Calculated properties

Al3Nb3As8 (P-6); PET-OMat-S (machine-learned potential); cell volume (14 atoms) 352.6 Å³